Computed values

When HgAu2S2 (P21) is calculated with r²SCAN+rVV10, the magnetic moment is 0.00 μB per atom.

When Li<sub>3</sub>Si (#194) is calculated with r²SCAN, the magnetic moment is 0.00 μB per atom.

We ran r²SCAN on thallium perrhenate (#63) and found that its magnetic moment is 0.00 μB per atom.

When Mo<sub>3</sub>Ti<sub>4</sub>Zn (#99) is calculated with GGA-PBE, the magnetic moment is 0.00 μB per atom.